DFT results

1. LuAuO$_{2}$ (R-3m): r²SCAN net magnetic moment 0.00 μB/formula unit
2. CHf3MoN3 (Pm-3m): PBEsol+SOC (remark: another spin order may be lower) total magnetic moment per formula unit 0.91 μB
3. ScMnSi (P4/nmm): r²SCAN (remark: other calculations of this phase find no net moment) net magnetic moment per f.u. 2.44 μB
4. Ca$_{3}$Fe$_{2}$Si$_{3}$O$_{12}$ (Ia-3d): revTPSS (remark: in its own antiferromagnetic order) magnetic moment per formula unit 0.00 μB
5. ZnGa5P6 (Cm): PBEsol total spin moment 0.00 μB/formula unit
6. Mn5RhPd2 (I4/mmm): r²SCAN net moment 13.70 μB/formula unit
7. CoZrF$_{6}$ (Pmmm): r2SCAN+U total spin moment 0.00 μB per formula unit
8. TiOsP (Pnma): r2SCAN+rVV10 total magnetic moment 0.00 μB/formula unit
9. NaBa2InS4 (Ama2): r2SCAN+rVV10 total magnetic moment per formula unit 0.00 μB
10. Na12Co4(CO3)4(PO4)3(SO4) (Cm): r2SCAN+U (remark: the magnetic order is undecided) total magnetization 1.00 μB per formula unit
11. BiGaO3 (R-3): vdW-DF3-opt2 total spin moment 0.00 μB per formula unit
12. Ti$_{2}$VC$_{3}$ (Immm): r²SCAN net magnetic moment 0.00 μB per formula unit
13. VMnCoGa (P-43m): r²SCAN magnetic moment 0.05 μB per formula unit
14. BiSc$_{3}$(BO$_{3}$)$_{4}$ (R3): r²SCAN total magnetic moment 0.00 μB per formula unit
15. Cs$_{2}$Al$_{2}$S$_{3}$Br$_{2}$ (P-1): PBE net moment 0.00 μB/formula unit
16. CaRuSiO$_{5}$ (C2/c): r²SCAN total spin moment 0.00 μB/formula unit
17. Mn$_{2}$SnSiO$_{6}$ (Pnma): r2SCAN+U+rVV10 net magnetic moment 0.00 μB per formula unit
18. TiMo$_{6}$Mn (R-3m): PBEsol (remark: the magnetic order is undecided) magnetic moment 0.34 μB/formula unit
19. K$_{2}$SiAs$_{2}$ (Ibam): r2SCAN+rVV10 magnetic moment per formula unit 0.00 μB
20. NiPt (R-3m): AM05 magnetic moment 0.95 μB per formula unit
21. BaMgBeP$_{2}$ (P3m1): r²SCAN net magnetic moment 0.00 μB per formula unit
22. MnS2 (Pa-3): HSE06 (remark: other calculations of this phase find no net moment) net moment 1.00 μB/formula unit
23. rock-salt MnTe (Fm-3m): HSEsol (remark: not the ground state) magnetic moment per formula unit 4.99 μB
24. half-Heusler TiNiSn: HSE06 magnetic moment per formula unit 0.00 μB
25. Sr$_{2}$AlS$_{3}$ (P2): r²SCAN net magnetic moment 0.00 μB per formula unit
26. Fe2Pt3 (Fdd2): r²SCAN total magnetization 7.61 μB per formula unit
27. Eu$_{2}$W$_{3}$O$_{12}$ (C2/c): HSE06 net magnetic moment per f.u. 12.00 μB
28. Pb$_{2}$TiRuO$_{6}$ (P4/mmm): r2SCAN+SOC (remark: another spin order may be lower) total spin moment 2.01 μB per formula unit
29. B2 HfRh: PBE+D3 magnetic moment 0.00 μB/formula unit
30. NiGa15Si8Te8 (C2): r2SCAN+rVV10 total magnetic moment per formula unit 0.00 μB
31. HgO (Cmcm): r2SCAN+rVV10 magnetic moment per formula unit 0.00 μB
32. wolframite-type InNbO$_{4}$: HSE06 net magnetic moment per f.u. 0.00 μB